With PBEsol, we obtain for orthorhombic C1 N2 Nb1 Zr2 (space group Imm2, #44) (remark: without LO-TO splitting) an ω_max(Γ) of 632 cm⁻¹.

Calculations on trigonal Hf1 S2 Sn1 Te2 (space group P3m1, #156) with r2SCAN+D3(BJ) (remark: without LO-TO splitting) yield an ω_max(Γ) of 303 cm⁻¹.

With SevenNet-0 (machine-learned potential), we obtain for orthorhombic Ag2 In1 (space group Cmcm, #63) (+0.75% (001) biaxial strain) (remark: without LO-TO splitting) an ω_max(Γ) of 134 cm⁻¹.

With r2SCAN+U, we obtain for BaLaCrTiO6 (space group F-43m) (remark: has imaginary modes; without LO-TO splitting) an ω_max(Γ) of 779 cm⁻¹.

With r2SCAN+D3(BJ), we obtain for rhombohedral Bi1 O6 Sb1 Zn2 (space group R-3, #148) (remark: without LO-TO splitting) an ω_max(Γ) of 668 cm⁻¹.

With PET-OMat-S (machine-learned potential), we obtain for orthorhombic Nb1 Sb1 Ti2 (space group Ama2, #40) (remark: without LO-TO splitting) an ω_max(Γ) of 284 cm⁻¹.

Calculations on monoclinic Co1 Ni1 Pt2 (space group P2/m, #10) with EAM (force field) (remark: without LO-TO splitting) yield an ω_max(Γ) of 254 cm⁻¹.

Calculations on La2YSbAs (space group Pmc21) with PET-MAD-S 1.6 (machine-learned potential) (remark: without LO-TO splitting) yield an ω_max(Γ) of 157 cm⁻¹.

With PET-OMat-S (machine-learned potential), we obtain for monoclinic Co2 Ni4 Pd3 (space group C2/m, #12) (remark: without LO-TO splitting) an ω_max(Γ) of 248 cm⁻¹.

Calculations on tetragonal Co1 Mg1 (space group P4/mmm, #123) with HSE06 (remark: without LO-TO splitting) yield an ω_max(Γ) of 272 cm⁻¹.

With HSE06, we obtain for hexagonal B1 P2 Ti6 (space group P-62m, #189) (remark: without LO-TO splitting) an ω_max(Γ) of 625 cm⁻¹.

With r2SCAN+rVV10, we obtain for Ca4Te2SeS (space group P2/m) (remark: without LO-TO splitting) an ω_max(Γ) of 252 cm⁻¹.